First-principles data

We ran r2SCAN+U on MgMn5Ti(PO4)6 (space group P1) and found that its magnesium electric field gradient (V_zz) is -0.89 ×10²¹ V/m², its electric field gradient asymmetry η at the magnesium nucleus is 0.05, its absolute value of the nuclear quadrupole coupling constant of magnesium is 4.28 MHz, its frequency of the uppermost Mg NQR line is 1.28 MHz, its titanium electric field gradient (V_zz) is -1.05 ×10²¹ V/m² and its electric field gradient asymmetry η at the titanium nucleus is 0.73.
When neutral Ag_Se in SrScAgSeTe2 (space group Cmcm) (36-atom cell, from the pure elements) is calculated with r2SCAN, the E_form is 3.4 eV.
We ran HSE06 on CsTiCl3 (space group C2/m) and found that its ε_∞ is 3.07, its n is 1.75, its double refraction is 0.195, its below-bandgap Fresnel reflectance is 0.075 and its electronic polarizability is 13.6 Å³ per formula unit.
We ran PBEsol on IrNiCuAl3 (space group P4mm) and found that its calculated band gap is 0.0 eV.
We ran r2SCAN on CaInTaO5 (space group C2/c) and found that its average Ca Bader charge is 1.62 e, its average In Bader charge is 1.91 e, its average Ta Bader charge is 3.07 e and its average O Bader charge is -1.32 e.
When LaZnBiO (space group P4/nmm) is calculated with r2SCAN, the average volume per atom is 22 A^3/atom.
We ran r2SCAN on Ca2Al2Te2S3 (space group P-3m1) and found that its ΔH_f is -1.5 eV/atom.
We ran r2SCAN on MgNiBi (space group P4/nmm) and found that its maximum ρλ over the transport axes is 21.5 ×10⁻¹⁶ Ω m².
We ran r2SCAN on Tb on AlGaN2(10-10) and found that its interface energy per unit area is -2.96 J m-2.
When PbGe24Si11O72 (space group P1) is calculated with r2SCAN, the total magnetic moment per atom is 0.0 μB per atom.
When SbI5Cl6 (space group P-1) is calculated with r2SCAN+rVV10, the Sb 5s PDOS per atom integrated over occupied states is 1.3, the centroid of the occupied Sb 5s PDOS (E_VBM = 0) is -11.19 eV, the Sb 5p PDOS per atom integrated over occupied states is 2.2, the I 5p PDOS per atom integrated over occupied states is 4.9, the centroid of the occupied I 5p PDOS (E_VBM = 0) is -1.96 eV and the Cl 3p PDOS per atom integrated over occupied states is 5.4.
When Pd8CuBi2 (space group C2/m) is calculated with r2SCAN, the ΔH_f is -0.2 eV/atom.
When the (001) surface of FeCo2 (space group P4/mmm) is calculated with r2SCAN, the surface energy is 2.8 J m-2.
We ran a dielectric-dependent hybrid + SOC on YScxIn1−xO3 (x = 0.75)/LaScO3, pseudomorphic on KTaO3(001) and found that its hole barrier from YSc0.75In0.25O3 into LaScO3 is -0.073 eV, its calculated band gap of YSc0.75In0.25O3 is 6.595 eV and its calculated band gap of LaScO3 is 6.200 eV.
We ran r2SCAN on LuZrN2 (space group P4/nmm) and found that its incompressibility is 222 GPa.
We ran r2SCAN+rVV10 on GaCr3VTe8 (space group R3m) (at 600 K) (remark: metallic, and in good metals electrons carry most of the heat; the lattice part leaves out scattering by electrons, so may be too high) and found that its lattice thermal conductivity (κ_l) along [100] is 0.67 W/m·K, its lattice contribution to the b-axis thermal conductivity is 0.67 W/m·K and its phonon thermal conductivity parallel to c is 0.73 W/m·K.
When P_Al in w-AlN (in the growth that favours it most) is calculated with r2SCAN with HSE06 band edges, the charge-state +2 formation energy (E_F at the VB maximum) is -4.40 eV, the charge-state +1 formation energy (E_F at the VB maximum) is 0.37 eV, the charge-state 0 formation energy (E_F at the VB maximum) is 3.76 eV, the charge-state -1 formation energy (E_F at the VB maximum) is 8.66 eV, the charge-state -2 formation energy (E_F at the VB maximum) is 13.36 eV and the charge-state -3 formation energy (E_F at the VB maximum) is 19.02 eV.
We ran HSE06+D3(BJ) on 2H-TaSe2 (space group P6_3/mmc) (-1.2% uniaxial strain along [1-100]) and found that its calculated band gap is 0.0 eV. Experimentally, unstrained TaSe2 (2H, P63/mmc) has a band gap of 0 eV (a metal, no gap).
When TiMoP2 (space group P6_3/mmc) is calculated with PET-OMat-S (machine-learned potential), the softest optical mode frequency at q = 0 (negative if unstable) is 116.0 1/cm.
We ran r2SCAN+rVV10 on K4(CO3)2·3H2O (space group C2/c) and found that its average Bader volume of K is 18.6 Å³, its average Bader volume of H is 1.7 Å³, its average Bader volume of C is 3.3 Å³ and its average Bader volume of O is 16.7 Å³.
We ran r2SCAN+rVV10 on La3Mg2Sb6 (space group C2/m) and found that its density of states at the Fermi energy including spin-orbit interaction is 0.13 per eV per atom.
We ran r2SCAN on MgAu4Zn2 (space group I4/mmm) and found that its average Mg Bader charge is 1.62 e, its average Au Bader charge is -0.70 e and its average Zn Bader charge is 0.59 e.
We ran r2SCAN + SOC on electrons in the conduction band of Cs2LiScI6 (space group P-3m1) and found that its largest ratio of power factor to scattering time at 300 K is 6.2 ×10¹⁰ W/(m K² s), its largest ratio of power factor to scattering time at 600 K is 9.6 ×10¹⁰ W/(m K² s) and its largest ratio of power factor to scattering time at 900 K is 9.8 ×10¹⁰ W/(m K² s).
We ran r2SCAN on SrIr2GaSi (space group P4/nmm) and found that its Si 3p PDOS per atom integrated over occupied states is 2.9 and its centre of gravity of the occupied Si 3p states with respect to the Fermi energy is -4.28 eV.